According to PET-OMat-S (machine-learned potential), MoZrSi (I4/mmm) has a lowest optical phonon at the zone centre (negative if imaginary) of 136.3 cm⁻¹.
At the PBEsol level, AlZn₃ (Cmmm) shows a lowest optical phonon at the zone centre (negative if imaginary) of 85.94 cm⁻¹, an electron-phonon coupling constant λ of 0.486 and an electrons' mean free path at 300 K of 13.90 nm.
According to r2SCAN, Al₃Co₂Ni (P4/mmm) has a lowest optical phonon at the zone centre (negative if imaginary) of 167.7 cm⁻¹.
At the r2SCAN+D4 level, Li₅NBr₂ (Immm) shows a lowest optical phonon at the zone centre (negative if imaginary) of 83.54 cm⁻¹, a mean electronic relative permittivity of 3.466 and a long-wavelength refractive index (mean over directions) of 1.862.